compound & space group & theory & result \\
\hline
Ca2Pd3AgSb4 & P-4m2 & DFT (r2SCAN) & Ca 3d partial density of states at the Fermi level per eV per Ca atom 0.17; Pd 4d partial density of states at the Fermi level per eV per Pd atom 0.23; Ag 4d partial density of states at the Fermi level per eV per Ag atom 0.075; Sb 5s partial density of states at the Fermi level per eV per Sb atom 0.037; Sb 5p partial density of states at the Fermi level per eV per Sb atom 0.39 \\
tetragonal LaSc$_4$Ga$_5$ & P4/mmm & DFT (r2SCAN) & La 5d partial density of states at the Fermi level per eV per La atom 0.56; La 4f partial density of states at the Fermi level per eV per La atom 0.12; Sc 3d partial density of states at the Fermi level per eV per Sc atom 0.55; Ga 4s partial density of states at the Fermi level per eV per Ga atom 0.039; Ga 4p partial density of states at the Fermi level per eV per Ga atom 0.18 \\
rhombohedral Fe$_4$GaGe$_3$ & R3 & DFT (r2SCAN) & Fe 3d partial density of states at the Fermi level per eV per Fe atom 0.72; Ga 4s partial density of states at the Fermi level per eV per Ga atom 0.038; Ga 4p partial density of states at the Fermi level per eV per Ga atom 0.10; Ge 4s partial density of states at the Fermi level per eV per Ge atom 0.040; Ge 4p partial density of states at the Fermi level per eV per Ge atom 0.12 \\
Hf2TaGe6 & C222 & DFT (r2SCAN) & Hf 5d partial density of states at the Fermi level per eV per Hf atom 0.45; Ta 5d partial density of states at the Fermi level per eV per Ta atom 0.51; Ge 4s partial density of states at the Fermi level per eV per Ge atom 0.018; Ge 4p partial density of states at the Fermi level per eV per Ge atom 0.13 \\
monoclinic Ag$_3$RuI$_2$Cl$_6$ & C2/m & r2SCAN+rVV10 & Ag 4d partial density of states at the Fermi level per eV per Ag atom 0.28; Ru 4d partial density of states at the Fermi level per eV per Ru atom 1.23; I 5p partial density of states at the Fermi level per eV per I atom 0.65; Cl 3p partial density of states at the Fermi level per eV per Cl atom 0.21 \\
triclinic V$_2$Ni$_5$Pt$_2$ & P$\bar{1}$ & DFT (r2SCAN) & V 3d partial density of states at the Fermi level per eV per V atom 1.22; Ni 3d partial density of states at the Fermi level per eV per Ni atom 0.80; Pt 5d partial density of states at the Fermi level per eV per Pt atom 0.39 \\
monoclinic InTi$_5$Se$_2$S$_6$ & C2/m & DFT (r2SCAN) & In 5s partial density of states at the Fermi level per eV per In atom 0.031; In 5p partial density of states at the Fermi level per eV per In atom 0.089; Ti 3d partial density of states at the Fermi level per eV per Ti atom 0.85; Se 4p partial density of states at the Fermi level per eV per Se atom 0.10; S 3p partial density of states at the Fermi level per eV per S atom 0.058 \\
hexagonal ScNbRh$_6$ & P$\bar{6}$m2 & DFT (r2SCAN) & Sc 3d partial density of states at the Fermi level per eV per Sc atom 0.37; Nb 4d partial density of states at the Fermi level per eV per Nb atom 0.50; Rh 4d partial density of states at the Fermi level per eV per Rh atom 0.61 \\
orthorhombic Nb$_{12}$Pd$_3$In & Pmmm & DFT (r2SCAN) & Nb 4d partial density of states at the Fermi level per eV per Nb atom 1.39; Pd 4d partial density of states at the Fermi level per eV per Pd atom 0.52; In 5s partial density of states at the Fermi level per eV per In atom 0.025; In 5p partial density of states at the Fermi level per eV per In atom 0.24 \\
monoclinic La$_6$Rh$_2$N & P2$_1$/c & DFT (r2SCAN) & La 5d partial density of states at the Fermi level per eV per La atom 0.92; La 4f partial density of states at the Fermi level per eV per La atom 0.081; Rh 4d partial density of states at the Fermi level per eV per Rh atom 0.29; N 2p partial density of states at the Fermi level per eV per N atom 0.11 \\
hexagonal MgRh$_6$Ge$_4$ & P$\bar{6}$m2 & DFT (r2SCAN) & Rh 4d partial density of states at the Fermi level per eV per Rh atom 0.54; Ge 4s partial density of states at the Fermi level per eV per Ge atom 0.049; Ge 4p partial density of states at the Fermi level per eV per Ge atom 0.14 \\
Ba2In15Bi2 & R-3m & DFT (r2SCAN) & Ba 5d partial density of states at the Fermi level per eV per Ba atom 0.34; In 5s partial density of states at the Fermi level per eV per In atom 0.11; In 5p partial density of states at the Fermi level per eV per In atom 0.31; Bi 6s partial density of states at the Fermi level per eV per Bi atom 0.041; Bi 6p partial density of states at the Fermi level per eV per Bi atom 0.50 \\
HoNiAl2 & Cmcm & DFT (r2SCAN) & Ho 5d partial density of states at the Fermi level per eV per Ho atom 0.60; Ni 3d partial density of states at the Fermi level per eV per Ni atom 0.25; Al 3p partial density of states at the Fermi level per eV per Al atom 0.27 \\
orthorhombic La$_5$N$_4$F & Immm & DFT (r2SCAN) & La 5d partial density of states at the Fermi level per eV per La atom 0.39; La 4f partial density of states at the Fermi level per eV per La atom 0.064; N 2p partial density of states at the Fermi level per eV per N atom 0.053; F 2p partial density of states at the Fermi level per eV per F atom 0.014 \\
orthorhombic Ti$_5$Pd$_6$Cu & Immm & DFT (r2SCAN) & Ti 3d partial density of states at the Fermi level per eV per Ti atom 1.17; Pd 4d partial density of states at the Fermi level per eV per Pd atom 0.27; Cu 3d partial density of states at the Fermi level per eV per Cu atom 0.13 \\
tetragonal Nb$_3$Mn$_2$Ru & P4/mmm & DFT (r2SCAN) & Nb 4d partial density of states at the Fermi level per eV per Nb atom 0.48; Mn 3d partial density of states at the Fermi level per eV per Mn atom 0.37; Ru 4d partial density of states at the Fermi level per eV per Ru atom 0.42 \\